Simulation summary

Crystal, Space group, Case, Method, Remark, Result, measured
Sr2ZnPAs, P21/m, "(100) surface, 7.0 Å film", HSE06 hybrid DFT, -, mean nearest-neighbour distance 2.621 Å; vertical distance between the film's topmost and bottommost nuclei 5.082 Å; minimum nearest-neighbour distance 2.310 Å, -
Y2CoCu, "P21/m, #11", -, r²SCAN + SOC, -, Co orbital moment for magnetization along the b axis 0.063 μB; Cu orbital moment for magnetization along the b axis 0.002 μB, -
FeAlO4, "I41md, #109", -, r²SCAN+U, -, average atomic basin volume of iron from Bader analysis 6.3 Å³; average atomic basin volume of aluminum from Bader analysis 3.1 Å³; average atomic basin volume of oxygen from Bader analysis 11.2 Å³, -
CaCuP2, "Fmm2, #42", -, r2SCAN meta-GGA, -, electronic DOS at the Fermi energy 0.42 per eV per atom, -
RaSrBr4, "R-3m, #166", -, DFT (PBEsol), -, elastic Debye temperature θ_D 141.9 K, -
NbNiAs, Pnma, -, r2SCAN meta-GGA, -, bulk modulus K 201 GPa, -
NiZr6N4, "Cmcm, #63", -, r2SCAN meta-GGA, -, occupation n_3d per Ni atom 8.8; band center ε_3d − E_F of occupied Ni states -2.45 eV; occupation n_4d per Zr atom 2.7; band center ε_4d − E_F of occupied Zr states -3.11 eV; occupation n_2p per N atom 4.1; band center ε_2p − E_F of occupied N states -5.16 eV, -
CoRh2, "P63/mmc, #194", -, r2SCAN meta-GGA, -, net spin moment 0.00 μ_B/atom, -
eta-W3Co3C, -, -, r2SCAN meta-GGA, -, density of states at the Fermi level with spin-orbit coupling 0.76 per eV per atom; cohesive energy including spin-orbit coupling 6.27 eV per atom, -
La8AsP3Se4, "R-3m, #166", -, r²SCAN+rVV10, -, unscreened Drude plasma energy 3.91 eV; lowest principal unscreened plasma frequency 3.69 eV; lowest plasmon energy 1.52 eV; width of the transparent window on the high-energy side of the plasmon 0.57 eV; absorptance averaged over the solar spectrum in the opaque limit 58 %; daylight transmittance of a 10 nm film 72 %, -
YMgAu2, "Fm-3m, #225", -, r2SCAN meta-GGA, -, Re(ε) at 633 nm -9.6; imaginary part of the relative permittivity at 633 nm 5.4, -
wurtzite-stannite copper cadmium germanium sulfide, -, -, SCAN, -, E_form -0.50 eV per atom, -
Mo4GaGeC2, "P-6m2, #187", -, DFT (PBEsol), -, lowest ω_opt(Γ) (< 0 if imaginary) 78.93 cm⁻¹; phonon-limited basal-plane resistivity at 300 K 23.03 μΩ cm; c-axis electron-phonon resistivity at 300 K 72.50 μΩ cm; electron-phonon coupling strength λ 0.715; average distance an electron travels between collisions at 300 K 3.472 nm, -
Ca3AlO, Pm-3m, "+1% uniaxial strain along [110], other dimensions held", HSE06 hybrid DFT, -, electronic DOS in a window of about ±0.2 eV centered on the Fermi energy 0.507 states/eV per atom; strain energy 0.815 meV atom⁻¹; uniaxial stress σ (positive in tension) 1.137 GPa, -
iridium(IV) selenide, "Pnma, #62", at the r²SCAN equilibrium geometry, LAK, -, calculated band gap 0.39 eV, "optical gap 1.0 eV (orthorhombic, polycrystal, p-type, approximate value)"
NbCl4, C2/m, -, r²SCAN+rVV10, -, bulk-to-shear modulus ratio 1.77; speed of sound (longitudinal) 3.24 km/s; transverse sound velocity 1.84 km/s; mean sound velocity v_m 2.05 km/s; θ_Debye 210 K; lower limit of lattice thermal conductivity 0.46 W/m·K, -
ZrNb3Se8, R-3m, -, rev-vdW-DF2, -, volume 23.0 Å³ per atom, -
NiPd14Ga, "Amm2, #38", -, r2SCAN meta-GGA, -, μ_0M 0.22 T; DOS spin polarization at E_F -58 %, -
CaBi15Ti12O48, "P1, #1", -, r²SCAN shifted to the HSE06 gap, -, static refractive index n(0) 2.50; ε_inf 6.24; refractive index at a wavelength of 589 nm 2.60; optical birefringence (λ → ∞) 0.104; birefringence Δn at 589 nm 0.093; direct absorption onset at α = 1 μm⁻¹ 1.02 eV, -
BaSrSn2Se4, "P2/m, #10", -, r2SCAN meta-GGA, -, bulk modulus K 47 GPa, -
Pd9Sb2Te, P4/mmm, -, r2SCAN meta-GGA, -, unscreened Drude plasma energy 3.38 eV; lowest plasmon energy 13.81 eV; plasmonic quality factor −ε_1/ε_2 at 633 nm 0.20; absorptance averaged over the solar spectrum in the opaque limit 39 %; daylight transmittance of a 10 nm film 18 %; spectral width of the hyperbolic regime 0.00 eV, -
α-SrSiO3, C2/c, -, vdW-DF-C09, doubtful: it includes the strain energy of another functional's geometry, E_form -3.20 eV per atom, "formation enthalpy -371.2 kcal/mol (single crystal, 298 K)"
film of cubic LaSn3(110) on tetragonal BaSrTi2O6(100) [perovskite (110)], -, -, r²SCAN+rVV10, this method failed a lab check: work of separation, interface separation energy 1.27 J m⁻², -
Nb14MoIr, "P4/mmm, #123", -, r2SCAN meta-GGA, -, calculated band gap 0.00 eV, -